Computed values

r2SCAN + SOC gives Cs₂NiF₆ (cesium hexafluoronickelate(IV)) [Fm3̄m] a valence-band Δ_SO of 0.021 eV, an energy separation of the spin-split valence bands of 0.00 meV, a spin-splitting coefficient α_VB of 0.00 eV Å, a conduction-band spin splitting of 0.00 meV and a CB spin-splitting coefficient α of 0.00 eV Å.
r2SCAN + SOC predicts that ZnCl2 [Pna21] has a valence-band Δ_SO of 0.095 eV, an energy separation of the spin-split valence bands of 0.00 meV and a conduction-band spin splitting of 0.00 meV.
r2SCAN + SOC gives BaN₂Br₂ [P3̄m1] a valence-band Δ_SO of 0.50 eV, an energy separation of the spin-split valence bands of 0.00 meV, a spin-splitting coefficient α_VB of 0.00 eV Å, a conduction-band spin splitting of 0.00 meV and a CB spin-splitting coefficient α of 0.00 eV Å.
r2SCAN + SOC predicts that Ga2SbP [I-42d] has a valence-band Δ_SO of 0.40 eV, an energy separation of the spin-split valence bands of 2 meV, a spin-splitting coefficient α_VB of 0.18 eV Å, a conduction-band spin splitting of 3 meV and a CB spin-splitting coefficient α of 0.37 eV Å.
r2SCAN + SOC gives chalcopyrite zinc tin arsenide [I4̄2d] a valence-band Δ_SO of 0.31 eV, an energy separation of the spin-split valence bands of 0.00 meV, a conduction-band spin splitting of 0.00 meV and a CB spin-splitting coefficient α of 0.18 eV Å.
r2SCAN + SOC gives HfRhBi intermetallic [F4̄3m] a valence-band Δ_SO of 0.21 eV, an energy separation of the spin-split valence bands of 10 meV and a conduction-band spin splitting of 0.00 meV.